DFT results

| crystal | symmetry | theory | result |
|---|---|---|---|
| HfRh4Al3 | R-3m | r²SCAN | ε″ (interband, 3 eV) 11; ε″ (interband, 5 eV) 9.3 |
| La<sub>2</sub>YZrP<sub>4</sub> | P2/m | r²SCAN | ε″ (interband, 0.5 eV) 1.8; ε″ (interband, 0.75 eV) 1.3; ε″ (interband, 1 eV) 0.60; ε″ (interband, 1.25 eV) 3.3; ε″ (interband, 1.5 eV) 6.5; ε″ (interband, 2 eV) 9.5 |
| YMgRhSi<sub>2</sub> | C2/m | r²SCAN | ε″ (interband, 0.5 eV) 34; ε″ (interband, 0.75 eV) 29; ε″ (interband, 1 eV) 25; ε″ (interband, 1.25 eV) 19; ε″ (interband, 1.5 eV) 17; ε″ (interband, 2 eV) 18 |
| CrMnFe<sub>2</sub>N | P4/mmm | r²SCAN | ε″ (interband, 3 eV) 13; ε″ (interband, 5 eV) 7.9 |
| Ag2Zn4Ga5 | C2/m | r²SCAN | ε″ (interband, 3 eV) 11; ε″ (interband, 5 eV) 2.5 |
| Y<sub>4</sub>AsP<sub>3</sub> | Cmmm | r²SCAN | ε″ (interband, 0.5 eV) 0.61; ε″ (interband, 0.75 eV) 0.63; ε″ (interband, 1 eV) 7.1; ε″ (interband, 1.25 eV) 10; ε″ (interband, 1.5 eV) 11; ε″ (interband, 2 eV) 10 |
| Sr4YTi3O12 | Im-3m | r²SCAN | ε″ (interband, 3 eV) 0.03; ε″ (interband, 5 eV) 3.9 |
| Hf<sub>2</sub>Cu<sub>2</sub>Ga<sub>3</sub> | Cmcm | r²SCAN | ε″ (interband, 0.5 eV) 45; ε″ (interband, 0.75 eV) 47; ε″ (interband, 1 eV) 44; ε″ (interband, 1.25 eV) 26; ε″ (interband, 1.5 eV) 22; ε″ (interband, 2 eV) 22 |
| Ni<sub>3</sub>AlSi<sub>2</sub> | P-3m1 | r²SCAN | ε″ (interband, 3 eV) 10; ε″ (interband, 5 eV) 9.4 |
| ZnGa<sub>2</sub>Bi<sub>2</sub> | P4/mbm | r²SCAN | ε″ (interband, 0.5 eV) 156; ε″ (interband, 0.75 eV) 94; ε″ (interband, 1 eV) 62; ε″ (interband, 1.25 eV) 41; ε″ (interband, 1.5 eV) 32; ε″ (interband, 2 eV) 15 |
| ZrNiAs | Pnma | r²SCAN | ε″ (interband, 3 eV) 15; ε″ (interband, 5 eV) 9.7 |
| Pd<sub>9</sub>PtAl<sub>2</sub> | P4/mmm | r²SCAN | ε″ (interband, 3 eV) 11; ε″ (interband, 5 eV) 5.3 |
| YGa2Sn2 | Cmcm | r²SCAN | ε″ (interband, 3 eV) 15; ε″ (interband, 5 eV) 4.6 |
| La<sub>3</sub>Rh<sub>2</sub> | R-3c | r²SCAN | ε″ (interband, 0.5 eV) 45; ε″ (interband, 0.75 eV) 30; ε″ (interband, 1 eV) 30; ε″ (interband, 1.25 eV) 30; ε″ (interband, 1.5 eV) 25; ε″ (interband, 2 eV) 16 |
| Sr2PtCuIn4 | Amm2 | r²SCAN | ε″ (interband, 3 eV) 12; ε″ (interband, 5 eV) 4.2 |
| Mg<sub>2</sub>RuSn | P6<sub>3</sub>/mmc | r²SCAN | ε″ (interband, 3 eV) 7.9; ε″ (interband, 5 eV) 9.3 |
| Y3NiIn3Ga2 | P-62m | r²SCAN | ε″ (interband, 3 eV) 22; ε″ (interband, 5 eV) 8.1 |
| MgZn<sub>6</sub>Ga<sub>6</sub> | Immm | r²SCAN | ε″ (interband, 3 eV) 8.9; ε″ (interband, 5 eV) 1.7 |
| TiNi<sub>2</sub>ZnAl<sub>4</sub> | I4/mmm | r²SCAN | ε″ (interband, 3 eV) 19; ε″ (interband, 5 eV) 11 |
| YMgCo<sub>4</sub> | F-43m | r²SCAN | ε″ (interband, 3 eV) 9.7; ε″ (interband, 5 eV) 8.2 |
| Y<sub>4</sub>GaGe<sub>3</sub> | Pmm2 | r²SCAN | ε″ (interband, 0.5 eV) 26; ε″ (interband, 0.75 eV) 22; ε″ (interband, 1 eV) 19; ε″ (interband, 1.25 eV) 15; ε″ (interband, 1.5 eV) 11; ε″ (interband, 2 eV) 12 |
| SrAuZn2Sn | I4mm | r²SCAN | ε″ (interband, 3 eV) 12; ε″ (interband, 5 eV) 4.9 |
| SrCaNi<sub>4</sub>Sn<sub>2</sub> | P-6m2 | r²SCAN | ε″ (interband, 3 eV) 6.0; ε″ (interband, 5 eV) 4.4 |
| SrPtSn<sub>2</sub> | P2<sub>1</sub>/m | r²SCAN | ε″ (interband, 0.5 eV) 41; ε″ (interband, 0.75 eV) 27; ε″ (interband, 1 eV) 25; ε″ (interband, 1.25 eV) 16; ε″ (interband, 1.5 eV) 12; ε″ (interband, 2 eV) 12 |